Computed values

HSE06 run on rhombohedral In2Pt2Mg3 (R-3m) finished: volume of the conventional unit cell (hexagonal axes) = 402.1 Å³, number of atoms in the cell = 21, volume per atom = 19.15 Å³
MACE-MPA-0 (machine-learned potential) run on cubic Ir3Mo (Pm-3m) finished: volume of the conventional unit cell = 58.27 Å³, number of formula units Z = 1
rev-vdW-DF2 run on orthorhombic SnGeS2 (Pmc2_1) finished: volume of the conventional unit cell = 181.8 Å³, number of formula units Z = 2, volume per atom = 22.72 Å³
HISS run on orthorhombic In3NAs2 (Imm2) finished: cell volume V = 273.9 Å³, number of atoms in the cell = 12
PET-MAD-S 1.6 (machine-learned potential) run on σ-Ta2Al (P42/mnm) finished: unit cell volume (Z = 10) = 508.7 Å³
HSE06 run on monoclinic SnHgAg2Se2S2 (C2) finished: volume of the unit cell (Z = 2) = 424.6 Å³, volume per atom = 26.54 Å³
r2SCAN run on tetragonal Sn4AlMg3Ba2 (P-4m2) finished: volume of the conventional unit cell = 287.4 Å³, number of atoms in the cell = 10, volume per atom = 28.74 Å³
PBE run on orthorhombic Zn3Ge3P4I4 (Imm2) finished: cell volume = 748.4 Å³, number of formula units Z = 2, volume per atom = 26.73 Å³
PBEsol run on orthorhombic Cu2Ru (Immm) finished: cell volume = 73.10 Å³, number of atoms in the cell = 6, volume per atom = 12.18 Å³
MACE-MPA-0 (machine-learned potential) run on trigonal Zn2CdPbSe4 (P3m1) finished: volume of the unit cell (8 atoms) = 230.2 Å³
optPBE-vdW run on Hg4SnSe2Te3 (R-3m) finished: unit cell volume (hexagonal axes, Z = 3) = 852.2 Å³
r2SCAN run on orthorhombic Be8YbAs2P4 (Immm) finished: unit cell volume = 432.6 Å³, number of atoms in the cell = 30, volume per atom = 14.42 Å³
r2SCAN run on orthorhombic RhPtNaO4 (Pmmn) finished: cell volume V (Z = 4) = 362.6 Å³
r2SCAN run on hexagonal CuMgSmAs2 (P6_3mc) finished: unit-cell volume = 221.3 Å³, number of formula units Z = 2, volume per atom = 22.13 Å³
PBEsol run on Au3Ga (Immm) finished: unit cell volume = 135.7 Å³, number of atoms in the cell = 8, volume per atom = 16.96 Å³
MACE-MPA-0 (machine-learned potential) run on triclinic GaIn2Al3N6 (P1) finished: cell volume V (12 atoms) = 147.8 Å³
r2SCAN run on tetragonal Ga3Co2Mn (P4/mmm) finished: volume of the unit cell (6 atoms) = 73.90 Å³
r2SCAN run on hexagonal RaO (radium oxide) (P6_3/mmc) finished: cell volume (Z = 2) = 90.81 Å³, volume per atom = 22.70 Å³
PET-MAD-S 1.6+D3(BJ) (machine-learned potential) run on half-Heusler PdYSb (F-43m) finished: volume of the conventional unit cell = 279.7 Å³, number of atoms in the cell = 12
r2SCAN run on hexagonal NbTa2N3 (P-62m) finished: conventional cell volume = 68.22 Å³, number of atoms in the cell = 6
r2SCAN run on monoclinic Zn10Au3NiMg2 (Cm) finished: volume of the unit cell (32 atoms) = 494.8 Å³
HSE06 run on trigonal MoW4Ta (P-3m1) finished: unit cell volume = 96.14 Å³, number of formula units Z = 1
optB86b-vdW run on orthorhombic KInTe2O6 (Pnma) finished: cell volume V = 635.6 Å³, number of formula units Z = 4
PBEsol run on rhombohedral GaInN2 (R-3m) finished: unit cell volume (hexagonal axes) = 131.9 Å³, number of formula units Z = 3